r²SCAN with HSE06 band edges predicts that Al(Zn) in LiNbO3-type zinc tin trioxide (optimal growth conditions for forming the defect) (remark: further charges may be stable) has a formation energy with Fermi level in mid gap of -1.10 eV.

DFT-r2SCAN gives tetragonal Au2 Ga1 Zn1 [P4/mmm] a unscreened plasma energy of free electrons of 7.97 eV, a least unscreened plasma energy over polarisations of 7.34 eV, a lowest plasmon of 11.04 eV, a plasmonic quality −ε1/ε2 at 633 nm of 1.3, a sunlight absorbed by an opaque piece of 20 % and a daylight through a 10 nm film of 21 %.

DFT-r2SCAN predicts that orthorhombic Ir2 Nb1 W1 [Pmmm] has a permittivity at 633 nm (ε1) of 11 and a permittivity at 633 nm (ε2) of 27.

DFT-r2SCAN predicts that tetragonal Mg3 Sc4 [I4/mmm] has a states at the Fermi level of 0.53 per eV per atom.

DFT-r2SCAN predicts that rhombohedral Ca1 N2 Ti1 [R-3m] has a mean Bader charge (Ca) of 1.40 e, a mean Bader charge (Ti) of 2.07 e and a mean Bader charge (N) of -1.73 e.

r²SCAN+rVV10 predicts that Ba2Sr2Sb2S [I4/mmm] has an electron mass (in the ab plane) of 0.23 m_e and an electron mass (along c) of 1.1 m_e.

DFT-r2SCAN predicts that tetragonal As3 Ir4 La2 Sb1 [P-4m2] has a volume of 19.4 Å³ per atom.

LDA+SOC gives cubic Al1 Au4 Ga3 Zr4 [P-43m] (+3% uniaxial strain parallel to [001]) a theoretical smallest direct gap of 0.321 eV.

DFT-r2SCAN gives monoclinic Ag1 Ga3 La3 [C2/m] an electrons per atom (filled shells, La 5d) of 2.0, a band centre from the Fermi level (filled shells, La 5d) of -1.69 eV, an electrons per atom (filled shells, La 4f) of 0.1, a band centre from the Fermi level (filled shells, La 4f) of -1.11 eV, an electrons per atom (filled shells, Ag 4d) of 9.7 and a band centre from the Fermi level (filled shells, Ag 4d) of -5.10 eV.

LAK predicts that monoclinic ordered Mg0.125Hg0.875O [Cm] has a theoretical smallest direct gap of 0.518 eV.

DFT-r2SCAN gives monoclinic B1 N2 Na3 [P21/c] a vibrational free energy (50 K) of 71 meV/atom, a vibrational free energy (100 K) of 70 meV/atom, a vibrational free energy (200 K) of 59 meV/atom, a vibrational free energy (298 K) of 40 meV/atom, a vibrational free energy (600 K) of -54 meV/atom and a vibrational free energy (1000 K) of -232 meV/atom.

WC predicts that tetragonal Au1 Cd1 Ti4 [P4/mmm] (1/1 SL) has a density of states within about 0.4 eV of the Fermi level of 0.857 states/eV per atom.

DFT-r2SCAN gives orthorhombic Cs2 Li1 O4 P1 [Cmc21] a hole mass (along a) of 2.7 m_e and a hole mass (along c) of 16 m_e.

DFT-r2SCAN gives Zr3Pd2ZnAl3 [P-62m] a nearest neighbours (Zn–Al) of 2.62 Å, a nearest neighbours (Pd–Al) of 2.70 Å and a nearest neighbours (Zr–Zn) of 2.83 Å.

r²SCAN+rVV10 with HSE06 band edges predicts that monolayer α-In2Se3 (octahedral In down) on TiS2 (remark: this method failed a lab check: a barrier's change between two contacts, against spectra) has an electron barrier of 0.475 eV and a hole barrier of 1.063 eV.

r²SCAN+rVV10 predicts that orthorhombic Ba2 Ga1 Mn1 Te5 [Cmc21] has a states at the Fermi level per eV per atom of its element (Ba 5d) of 0.053, a states at the Fermi level per eV per atom of its element (Mn 3d) of 0.17, a states at the Fermi level per eV per atom of its element (Ga 4s) of 0.002, a states at the Fermi level per eV per atom of its element (Ga 4p) of 0.016, a states at the Fermi level per eV per atom of its element (Te 5s) of 0.006 and a states at the Fermi level per eV per atom of its element (Te 5p) of 0.30.